Calculated properties

Crystal & Symmetry & Functional & Result \\
\hline
Ir$_{3}$Ge$_{4}$ & #12 & r2SCAN meta-GGA & mean Ir Bader volume 19.9 Å³; mean Ge Bader volume 15.8 Å³ \\
Pt$_{2}$CaSi$_{2}$ & #139 & r2SCAN meta-GGA & mean Ca Bader volume 13.3 Å³; mean Pt Bader volume 26.6 Å³; mean Si Bader volume 11.6 Å³ \\
C$_{30}$H$_{40}$N$_{2}$O$_{2}$S$_{4}$ & #2 & r²SCAN+rVV10 & mean C Bader volume 9.1 Å³; mean H Bader volume 6.7 Å³; mean O Bader volume 17.8 Å³; mean N Bader volume 10.8 Å³; mean S Bader volume 24.3 Å³ \\
hafnium digermanide & #63 & r2SCAN meta-GGA & mean Hf Bader volume 14.2 Å³; mean Ge Bader volume 19.6 Å³ \\
Ba2BiV2O7(PO4) & P21/c & r2SCAN meta-GGA & mean Ba Bader volume 23.6 Å³; mean Bi Bader volume 17.0 Å³; mean V Bader volume 7.5 Å³; mean P Bader volume 3.0 Å³; mean O Bader volume 15.5 Å³ \\
Ga$_{4}$IrRh$_{2}$ & #65 & r2SCAN meta-GGA & mean Rh Bader volume 17.0 Å³; mean Ir Bader volume 20.4 Å³; mean Ga Bader volume 12.6 Å³ \\
Ir$_{2}$HgS$_{4}$ & #227 & r2SCAN meta-GGA & mean Hg Bader volume 25.3 Å³; mean Ir Bader volume 16.1 Å³; mean S Bader volume 19.2 Å³ \\
CrBr2F2 & Cmmm & r²SCAN+U+rVV10 & mean Cr Bader volume 8.4 Å³; mean Br Bader volume 31.0 Å³; mean F Bader volume 13.7 Å³ \\
Ga$_{2}$Pt$_{2}$Pd$_{3}$ & #12 & r2SCAN meta-GGA & mean Pd Bader volume 15.1 Å³; mean Pt Bader volume 18.7 Å³; mean Ga Bader volume 10.7 Å³ \\
CH$_{10}$Cl$_{3}$MnNO$_{2}$ & #14 & r²SCAN+U+rVV10 & mean N Bader volume 12.8 Å³; mean H Bader volume 3.6 Å³; mean Mn Bader volume 10.9 Å³; mean C Bader volume 9.4 Å³; mean O Bader volume 17.3 Å³; mean Cl Bader volume 31.0 Å³ \\
Rh$_{9}$Y$_{2}$Sr & #166 & r2SCAN meta-GGA & mean Sr Bader volume 16.2 Å³; mean Y Bader volume 14.7 Å³; mean Rh Bader volume 18.1 Å³ \\
Ga$_{2}$Sc$_{5}$As & #38 & r2SCAN meta-GGA & mean Sc Bader volume 14.0 Å³; mean Ga Bader volume 31.3 Å³; mean As Bader volume 30.8 Å³ \\
InNaK$_{2}$P$_{2}$ & #72 & r²SCAN+rVV10 & mean K Bader volume 23.7 Å³; mean Na Bader volume 9.7 Å³; mean In Bader volume 20.6 Å³; mean P Bader volume 41.8 Å³ \\
InSc$_{7}$ & #225 & r2SCAN meta-GGA & mean Sc Bader volume 19.3 Å³; mean In Bader volume 42.5 Å³ \\
InHfY & #129 & r2SCAN meta-GGA & mean Y Bader volume 18.5 Å³; mean Hf Bader volume 22.6 Å³; mean In Bader volume 37.7 Å³ \\
IrMoNb$_{6}$ & #38 & r2SCAN meta-GGA & mean Nb Bader volume 15.8 Å³; mean Mo Bader volume 18.5 Å³; mean Ir Bader volume 23.0 Å³ \\
Ca2TiVO6 & P21/c & r²SCAN+U & mean Ca Bader volume 11.2 Å³; mean Ti Bader volume 6.7 Å³; mean V Bader volume 6.7 Å³; mean O Bader volume 12.3 Å³ \\
AlCa$_{5}$ & #65 & r2SCAN meta-GGA & mean Ca Bader volume 28.6 Å³; mean Al Bader volume 68.0 Å³ \\
Sn$_{3}$GaAu$_{4}$Ba$_{2}$ & #115 & r2SCAN meta-GGA & mean Ba Bader volume 26.8 Å³; mean Au Bader volume 27.8 Å³; mean Ga Bader volume 19.5 Å³; mean Sn Bader volume 23.8 Å³ \\
C$_{15}$H$_{14}$BrNO & #2 & r²SCAN+rVV10 & mean C Bader volume 10.2 Å³; mean H Bader volume 6.3 Å³; mean O Bader volume 14.8 Å³; mean N Bader volume 11.1 Å³; mean Br Bader volume 37.3 Å³ \\
Al$_{12}$Mo & #204 & r2SCAN meta-GGA & mean Mo Bader volume 32.3 Å³; mean Al Bader volume 15.1 Å³ \\
LaCo2Ru & R3m & r2SCAN meta-GGA & mean La Bader volume 23.5 Å³; mean Co Bader volume 16.1 Å³; mean Ru Bader volume 21.6 Å³ \\
titanium diphosphide & #140 & r2SCAN meta-GGA & mean Ti Bader volume 9.4 Å³; mean P Bader volume 17.9 Å³ \\
Zn$_{9}$Mn$_{3}$P$_{8}$O$_{32}$ & #2 & r²SCAN+U & mean Zn Bader volume 10.4 Å³; mean Mn Bader volume 10.3 Å³; mean P Bader volume 2.8 Å³; mean O Bader volume 15.4 Å³ \\